Simulation summary

At the r2SCAN meta-GGA level, ScSbO4 (P2/c) shows an absolute ratio of negative- to positive-Grüneisen mode contributions to thermal expansion at 300 K, calculated with r²SCAN of 4 % and a fully quasi-harmonic mean linear thermal expansivity at T = 300 K computed with r2SCAN of 4.5 ppm/K.

According to r2SCAN meta-GGA, BeLi6O4 (C2/c) has an absolute ratio of negative- to positive-Grüneisen mode contributions to thermal expansion at 300 K, calculated with r²SCAN of 0.00 % and a mean linear CTE mismatch with 17 × 10⁻⁶/K at 300 K (r2SCAN) of 6.5 ppm/K.

According to r2SCAN meta-GGA, CsCl-type NiMn has an absolute ratio of negative- to positive-Grüneisen mode contributions to thermal expansion at 300 K, calculated with r²SCAN of 0.00 % and a fully quasi-harmonic mean linear thermal expansivity at T = 300 K computed with r2SCAN of 9.7 ppm/K.

According to r2SCAN meta-GGA, perovskite calcium hafnate has an absolute ratio of negative- to positive-Grüneisen mode contributions to thermal expansion at 300 K, calculated with r²SCAN of 0.00 %, a fully quasi-harmonic mean linear thermal expansivity at T = 300 K computed with r2SCAN of 8.2 ppm/K, a highest linear thermal expansivity over all directions at 300 K from r2SCAN of 12.2 ppm/K, a lowest linear thermal expansion coefficient in any direction at 300 K (r2SCAN) of 2.3 ppm/K, a minimum axial CTE at 300 K (r2SCAN) of 2.3 ppm/K and a r2SCAN thermal expansion anisotropy α_max − α_min over the three axes at 300 K of 9.85 ppm/K. As measured, it has a linear thermal expansion coefficient of 7.28 10⁻⁶/K (298 to 1273 K).

According to r2SCAN meta-GGA, Mo3Si4 (I4/mmm) has an absolute ratio of negative- to positive-Grüneisen mode contributions to thermal expansion at 300 K, calculated with r²SCAN of 0.00 %, a fully quasi-harmonic mean linear thermal expansivity at T = 300 K computed with r2SCAN of 6.7 ppm/K and a mean linear CTE mismatch with 21 × 10⁻⁶/K at 300 K (r2SCAN) of 14.5 ppm/K.

At the r2SCAN meta-GGA level, BaB2C16 (Cmmm) shows an absolute ratio of negative- to positive-Grüneisen mode contributions to thermal expansion at 300 K, calculated with r²SCAN of 72 % and a fully quasi-harmonic mean linear thermal expansivity at T = 300 K computed with r2SCAN of 1.1 ppm/K.

At the r2SCAN meta-GGA level, MnP-type palladium monosilicide shows an absolute ratio of negative- to positive-Grüneisen mode contributions to thermal expansion at 300 K, calculated with r²SCAN of 0.00 %, a fully quasi-harmonic mean linear thermal expansivity at T = 300 K computed with r2SCAN of 10.8 ppm/K and an Eα² at 300 K (Young's modulus E, mean linear CTE α from r2SCAN) of 18.3 J/(m³ K²). When it is measured, the linear thermal expansion coefficient is 16 10⁻⁶/K.